Computed values

We ran r²SCAN+rVV10 on amorphous Hf0.75Mg0.25Ox (remark: a learned potential made the glass) and found that its 300 K min. thermal conductivity (Cahill-Pohl) is 0.95 W/m·K, its κ_min (Cahill-Pohl, high-T limit) is 1.1 W/m·K, its longitudinal sound velocity is 4.91 km/s and its shear sound velocity is 2.56 km/s.
We ran r²SCAN+rVV10 on amorphous Si56Ti21Ca13B10 oxide (remark: a learned potential made the glass) and found that its 300 K min. thermal conductivity (Cahill-Pohl) is 1.0 W/m·K, its κ_min (Cahill-Pohl, high-T limit) is 1.1 W/m·K, its longitudinal sound velocity is 5.52 km/s and its shear sound velocity is 3.11 km/s.
When amorphous Se0.77In0.16As0.07 is calculated with r²SCAN+rVV10 (remark: a learned potential made the glass; its conductivities tend to be high), the 300 K min. thermal conductivity (Cahill-Pohl) is 0.29 W/m·K, the κ_min (Cahill-Pohl, high-T limit) is 0.29 W/m·K, the longitudinal sound velocity is 2.38 km/s and the shear sound velocity is 1.29 km/s.
We ran r²SCAN+rVV10 on amorphous Se0.51S0.44As0.05 (remark: a learned potential made the glass; its conductivities tend to be high) and found that its 300 K min. thermal conductivity (Cahill-Pohl) is 0.25 W/m·K, its κ_min (Cahill-Pohl, high-T limit) is 0.25 W/m·K, its longitudinal sound velocity is 2.11 km/s and its shear sound velocity is 1.10 km/s.
When amorphous Si0.84Mg0.1P0.06Ox is calculated with r²SCAN+rVV10 (remark: a learned potential made the glass), the 300 K min. thermal conductivity (Cahill-Pohl) is 1.0 W/m·K, the κ_min (Cahill-Pohl, high-T limit) is 1.2 W/m·K, the longitudinal sound velocity is 5.62 km/s and the shear sound velocity is 3.36 km/s.
When amorphous Zn0.69Hf0.26Si0.05Ox is calculated with r²SCAN+rVV10 (remark: a learned potential made the glass), the 300 K min. thermal conductivity (Cahill-Pohl) is 0.88 W/m·K, the κ_min (Cahill-Pohl, high-T limit) is 0.98 W/m·K, the longitudinal sound velocity is 4.75 km/s and the shear sound velocity is 2.33 km/s.
When amorphous S0.5Te0.42Ge0.08 is calculated with r²SCAN+rVV10 (remark: a learned potential made the glass; its conductivities tend to be high), the 300 K min. thermal conductivity (Cahill-Pohl) is 0.27 W/m·K, the κ_min (Cahill-Pohl, high-T limit) is 0.27 W/m·K, the longitudinal sound velocity is 2.30 km/s and the shear sound velocity is 1.23 km/s.
We ran r²SCAN+rVV10 on amorphous Ge0.4Se0.31Sb0.29 (remark: a learned potential made the glass; its conductivities tend to be high) and found that its 300 K min. thermal conductivity (Cahill-Pohl) is 0.37 W/m·K, its κ_min (Cahill-Pohl, high-T limit) is 0.38 W/m·K, its longitudinal sound velocity is 2.97 km/s and its shear sound velocity is 1.67 km/s.
When amorphous Te0.4Si0.34Ge0.26 is calculated with r²SCAN+rVV10 (remark: a learned potential made the glass; its conductivities tend to be high), the 300 K min. thermal conductivity (Cahill-Pohl) is 0.39 W/m·K, the κ_min (Cahill-Pohl, high-T limit) is 0.40 W/m·K, the longitudinal sound velocity is 3.21 km/s and the shear sound velocity is 1.82 km/s.
When amorphous C55B40H5 at 2.449 g/cm³ is calculated with r²SCAN+rVV10 (remark: a learned potential made the glass), the 300 K min. thermal conductivity (Cahill-Pohl) is 1.9 W/m·K, the κ_min (Cahill-Pohl, high-T limit) is 3.9 W/m·K, the longitudinal sound velocity is 12.3 km/s and the shear sound velocity is 7.16 km/s.
We ran r²SCAN+rVV10 on amorphous In41Sn23Zn22W14 oxide (remark: a learned potential made the glass) and found that its 300 K min. thermal conductivity (Cahill-Pohl) is 0.86 W/m·K, its κ_min (Cahill-Pohl, high-T limit) is 0.94 W/m·K, its longitudinal sound velocity is 4.60 km/s and its shear sound velocity is 2.36 km/s.
When amorphous Ta0.67Bi0.21Al0.06W0.06Ox is calculated with r²SCAN+rVV10 (remark: a learned potential made the glass), the 300 K min. thermal conductivity (Cahill-Pohl) is 0.68 W/m·K, the κ_min (Cahill-Pohl, high-T limit) is 0.71 W/m·K, the longitudinal sound velocity is 3.64 km/s and the shear sound velocity is 1.97 km/s.
When amorphous tin indium zinc oxide (In/(Sn+In+Zn) = 0.2, Zn/(Sn+In+Zn) = 0.1) is calculated with r²SCAN+rVV10 (remark: a learned potential made the glass), the 300 K min. thermal conductivity (Cahill-Pohl) is 0.93 W/m·K, the κ_min (Cahill-Pohl, high-T limit) is 1.0 W/m·K, the longitudinal sound velocity is 5.01 km/s and the shear sound velocity is 2.60 km/s.
We ran r²SCAN+rVV10 on amorphous As50P9Sb9S32 (remark: a learned potential made the glass; its conductivities tend to be high) and found that its 300 K min. thermal conductivity (Cahill-Pohl) is 0.35 W/m·K, its κ_min (Cahill-Pohl, high-T limit) is 0.36 W/m·K, its longitudinal sound velocity is 2.72 km/s and its shear sound velocity is 1.48 km/s.
We ran r²SCAN+rVV10 on amorphous In0.5Ge0.3Si0.2Ox (remark: a learned potential made the glass) and found that its 300 K min. thermal conductivity (Cahill-Pohl) is 0.90 W/m·K, its κ_min (Cahill-Pohl, high-T limit) is 0.99 W/m·K, its longitudinal sound velocity is 4.81 km/s and its shear sound velocity is 2.55 km/s.
We ran r²SCAN+rVV10 on amorphous Zr0.61Al0.39Ox (remark: a learned potential made the glass) and found that its 300 K min. thermal conductivity (Cahill-Pohl) is 1.2 W/m·K, its κ_min (Cahill-Pohl, high-T limit) is 1.4 W/m·K, its longitudinal sound velocity is 6.47 km/s and its shear sound velocity is 3.47 km/s.
When amorphous Hf0.76Al0.19Nb0.05Ox is calculated with r²SCAN+rVV10 (remark: a learned potential made the glass), the 300 K min. thermal conductivity (Cahill-Pohl) is 0.95 W/m·K, the κ_min (Cahill-Pohl, high-T limit) is 1.1 W/m·K, the longitudinal sound velocity is 5.03 km/s and the shear sound velocity is 2.55 km/s.
We ran r²SCAN+rVV10 on amorphous Si68Al19Zr13 oxide (remark: a learned potential made the glass; the cells have voids) and found that its 300 K min. thermal conductivity (Cahill-Pohl) is 1.0 W/m·K, its κ_min (Cahill-Pohl, high-T limit) is 1.1 W/m·K, its longitudinal sound velocity is 5.48 km/s and its shear sound velocity is 3.26 km/s.
When amorphous silicon oxynitride (SiO0.181N1.213) is calculated with r²SCAN+rVV10 (remark: a learned potential made the glass), the 300 K min. thermal conductivity (Cahill-Pohl) is 1.6 W/m·K, the κ_min (Cahill-Pohl, high-T limit) is 2.4 W/m·K, the longitudinal sound velocity is 9.75 km/s and the shear sound velocity is 5.65 km/s.
We ran r²SCAN+rVV10 on amorphous La54Hf24Al22 oxynitride with 48% N (remark: a learned potential made the glass) and found that its 300 K min. thermal conductivity (Cahill-Pohl) is 0.75 W/m·K, its κ_min (Cahill-Pohl, high-T limit) is 0.82 W/m·K, its longitudinal sound velocity is 4.52 km/s and its shear sound velocity is 2.32 km/s.
We ran r²SCAN+rVV10 on amorphous Te0.62Se0.22Si0.09Ge0.07 (remark: a learned potential made the glass; its conductivities tend to be high) and found that its 300 K min. thermal conductivity (Cahill-Pohl) is 0.24 W/m·K, its κ_min (Cahill-Pohl, high-T limit) is 0.24 W/m·K, its longitudinal sound velocity is 2.16 km/s and its shear sound velocity is 1.19 km/s.
We ran r²SCAN+rVV10 on amorphous Se0.89Si0.11 (remark: a learned potential made the glass; its conductivities tend to be high) and found that its 300 K min. thermal conductivity (Cahill-Pohl) is 0.23 W/m·K, its κ_min (Cahill-Pohl, high-T limit) is 0.24 W/m·K, its longitudinal sound velocity is 2.02 km/s and its shear sound velocity is 1.08 km/s.
When amorphous Lu50Ta50 oxide is calculated with r²SCAN+rVV10 (remark: a learned potential made the glass), the 300 K min. thermal conductivity (Cahill-Pohl) is 0.80 W/m·K, the κ_min (Cahill-Pohl, high-T limit) is 0.86 W/m·K, the longitudinal sound velocity is 4.32 km/s and the shear sound velocity is 2.25 km/s.
We ran r²SCAN+rVV10 on amorphous indium gallium oxide (In0.74Ga0.26O1.5) (remark: a learned potential made the glass) and found that its 300 K min. thermal conductivity (Cahill-Pohl) is 0.90 W/m·K, its κ_min (Cahill-Pohl, high-T limit) is 1.0 W/m·K, its longitudinal sound velocity is 4.90 km/s and its shear sound velocity is 2.53 km/s.